{"compound": "cooperite (PtS)", "method": "r2SCAN+rVV10", "conventional cell volume [Å³]": 73.80, "number of atoms in the cell": 4}
{"compound": "W2Se3Te", "space_group": "P2/m", "method": "rVV10", "conventional cell volume (12 atoms) [Å³]": 272.5}
{"compound": "fergusonite DyNbO₄", "method": "r2SCAN", "conventional cell volume [Å³]": 294.2, "number of atoms in the cell": 24}
{"compound": "tetragonal rubidium sodium tantalum oxide (RbNaTa₂O₆)", "space_group": "P4/mmm", "method": "PBEsol", "conventional cell volume (10 atoms) [Å³]": 127.0}
{"compound": "B11 TiAg", "method": "OFR2", "conventional cell volume (Z = 2) [Å³]": 67.03, "volume per atom [Å³]": 16.76}
{"compound": "monoclinic BiSbSeTe₂", "space_group": "P2₁/m", "method": "MACE-MPA-0+D3(BJ) (machine-learned potential)", "conventional cell volume [Å³]": 311.1, "number of atoms in the cell": 10}
{"compound": "orthorhombic Mo₂BC", "space_group": "Cmcm", "method": "r2SCAN", "conventional cell volume (Z = 4) [Å³]": 165.4}
{"compound": "orthorhombic indium tin oxide (In₄SnO₇)", "space_group": "Pmn2₁", "method": "r2SCAN", "conventional cell volume [Å³]": 379.9, "number of formula units Z": 2, "volume per atom [Å³]": 15.83}